Calculated properties

[r2SCAN+rVV10] RbPtH2Cl8 in P-1: computed bandgap = 0.45 eV
[LDA] Cd4AtI7 in Cm (remark: doubtful): conduction-band effective mass = 0.36 m_e
[r²SCAN] Ba4N12Te in R-3: computed bandgap = 0.00 eV
[r²SCAN] Y2O2Se in P-3m1: strongest IR peak position = 353 1/cm, integrated intensity of the strongest infrared absorption band = 2147 km/mol, sum of infrared (IR) band intensities = 3805 km/mol, maximum polar-mode LO frequency ω_LO = 571 1/cm
[r2SCAN+rVV10] Ca3InAs3 in Pnma: nearest-neighbour In–As distance = 2.65 Å, nearest-neighbour Ca–As distance = 2.90 Å
[r²SCAN] SrRuO3 in R-3c, 99Ru Mössbauer parameters: Ru Mössbauer shift δ (w.r.t. Ru metal) = -0.33 mm/s, Ru quadrupole coupling constant = -0.07 mm/s, ruthenium electric field gradient (V_zz) = -0.88 ×10²¹ V/m², η_Q(Ru) = 0.00
[r²SCAN] BaPt4Zn6 in P-6m2: bandwidth of hyperbolic dispersion = 0.00 eV, mean imaginary part of the interband dielectric function from 800 to 2500 nm = 58
[r²SCAN] Sc4In3N7 in R-3m (remark: without LO-TO splitting): highest Γ-point phonon frequency = 650 1/cm
[r2SCAN+rVV10 with HSE06 band edges] orthorhombic YCuS2(100) deposited on orthorhombic CuSbS2(001): E_v(YCuS2) - E_v(CuSbS2) = -0.36 eV, E_c(YCuS2) - E_c(CuSbS2) = 0.65 eV
[r2SCAN+rVV10] K4Ce3ScS8 in R-3m: average volume of potassium atoms by Bader partitioning = 21.1 Å³, average volume of cerium atoms by Bader partitioning = 20.4 Å³, average volume of scandium atoms by Bader partitioning = 10.9 Å³, average volume of sulfur atoms by Bader partitioning = 33.8 Å³
[r²SCAN] Ca4Ag3Si in R-3m: Ca 3d PDOS at E_F (states/eV/Ca atom) = 0.45, Ag 4d PDOS at E_F (states/eV/Ag atom) = 0.025, Si 3p PDOS at E_F (states/eV/Si atom) = 0.27
[LDA] Hg2Mg2Se3Te in P-4m2, -0.8% biaxial strain parallel to (100): lowest optical-branch frequency at the BZ center (negative for an imaginary mode) = 15.07 1/cm
[HSE06 + SOC] Bi3ScO7 in C222_1: intrinsic Seebeck coefficient along the a axis at 300 K = -276 μV K⁻¹, intrinsic Seebeck coefficient along the a axis at 600 K = -184 μV K⁻¹, intrinsic Seebeck coefficient along the a axis at 900 K = -129 μV K⁻¹, Seebeck coefficient S_b of the undoped material at 300 K = 24 μV K⁻¹, Seebeck coefficient S_b of the undoped material at 600 K = 56 μV K⁻¹, Seebeck coefficient S_b of the undoped material at 900 K = 53 μV K⁻¹
[HSE] orthorhombic perovskite SrHfO3 in Pnma, vanadium substituting for Sr, substituted fraction x = 1/8: lattice parameter a = 5.801 Å, b = 8.148 Å, cell length c = 5.733 Å, relative change in volume per atom = -0.737 %
[r²SCAN] Ag2HfS3 in C2/m: r2SCAN E_g w/o SOC = 1.43 eV
[r2SCAN with HSE06 band edges] scheelite-type YTaO4, point defect V_Y (remark: further charges may be stable): unpaired electron count at charge +3 = 0.00, unpaired electron count at charge +2 = 1, unpaired electron count at charge +1 = 2, unpaired electron count at charge 0 = 1, unpaired electron count at charge -2 = 1, unpaired electron count at charge -3 = 0.00
[r²SCAN] Y2Nb2C3 in C2/m: net magnetic moment μ = 0.00 Bohr magnetons per atom
[r²SCAN] TiRuSn in Pnma: nearest-neighbour Ti–Ru distance = 2.55 Å, nearest-neighbour Ru–Sn distance = 2.67 Å
[r2SCAN+rVV10 with HSE06 band edges] cubic TiRu(110) deposited on cubic Bi4Si3O12(110) (remark: this method failed a lab check: a barrier's change between two metals on one substrate): n-SBH = 2.00 eV, p-SBH = 2.83 eV
[HSE] SrNbSi2O7 in C2: computed bandgap = 2.25 eV
[r²SCAN] LiMgPdSn-type VFeCoSi: G = 114 GPa, Young's modulus = 294 GPa
[HSE] PrSiP3 in Pna21, (110) surface, ending in half a plane of P over SiP, Pr, Pr, P, SiP (out of SiP2) and P, from the bulk band edges (remark: 4f levels left out): surface ionization potential = 4.48 eV
[N12-SX] BaTiF6, film, in (11-20) orientation,, ca. 7 Å thick: computed bandgap = 6.90 eV
[r²SCAN] LiCe2Ir4Si3 in P-4m2: DOS at E_F = 0.98 per eV per atom
[HSE] Li3Y2BiSe6 in C2/m: computed bandgap = 2.90 eV
[r2SCAN+rVV10] C14H15N3OS in P2_1: E_above_hull = 205 meV per atom, cohesive energy E_c = 4.88 eV per atom, density ρ = 1.48 g cm⁻³
[r²SCAN] Y3RhPt2Sn3 in P-62m: density of states at the Fermi level with spin-orbit coupling = 0.39 per eV per atom
[HSE06 + SOC] Hf2ZrPt4Sb4 in I-42m, hole carriers: 900 K Seebeck coefficient when doped to 1e+18 carriers per cubic centimeter = 692 μV K⁻¹, 900 K Seebeck coefficient when doped to 1e+19 carriers per cubic centimeter = 496 μV K⁻¹, 900 K Seebeck coefficient when doped to 1e+20 carriers per cubic centimeter = 302 μV K⁻¹, 900 K Seebeck coefficient when doped to 1e+21 carriers per cubic centimeter = 128 μV K⁻¹
[r2SCAN+rVV10] Sb2AsSe in Cm: B_0 = 42 GPa
[r2SCAN+rVV10] CsAs4O6Br in P6/mmm: n(Cs 5p) per atom summed over filled states = 6.0, occupied Cs 5p band centre relative to the VBM = -6.41 eV, n(As 4s) per atom summed over filled states = 1.4, occupied As 4s band centre relative to the VBM = -7.40 eV, n(As 4p) per atom summed over filled states = 1.7, occupied As 4p band centre relative to the VBM = -4.40 eV
[DD-r2SCANH with spin-orbit coupling] SiI2 in Pnma: computed bandgap = 2.31 eV
[r²SCAN] Rb3Rh2H9 in P6_3/mmc: computed E_g (direct) = 2.43 eV